* beta-germanium disulphide (P21/c), samarium-on-germanium substitution, site 4e at 0.17 0.69 0.78: r²SCAN+rVV10 with HSE06 band edges (remark: 4f levels left out) E_CBM - E(+3/+1) 2.73 eV, E(0/-1) - E_VBM 1.22 eV, E_CBM - E(0/-1) 2.25 eV
* PbTi2O6 (C2/m), interstitial H: r²SCAN with HSE06 band edges E_CBM - E(+1/0) 0.01 eV
* antifluorite dilithium oxide, vanadium-on-lithium substitution: r²SCAN with HSE06 band edges E_CBM - E(+4/+3) 6.57 eV, E(+3/+2) - E_VBM 1.15 eV, E_CBM - E(+3/+2) 5.51 eV, E(+2/+1) - E_VBM 3.56 eV, E_CBM - E(+2/+1) 3.09 eV
* SrSb2F12 (P-1), Sb on Sr's site: DD-RSH-CAM E_CBM - E(+3/+1) 6.23 eV
* HoTaO4 (C2/c), Mg on Ho's site: r²SCAN with HSE06 band edges (remark: 4f levels left out) E_CBM - E(+3/+2) 5.31 eV
* monoclinic RuPS (P21/c), vacancy on the sulfur sublattice: HSE06 E_CBM - E(+2/+1) 0.97 eV, E(+1/0) - E_VBM 0.56 eV, E_CBM - E(+1/0) 0.68 eV, E(0/-1) - E_VBM 0.86 eV, E_CBM - E(0/-1) 0.38 eV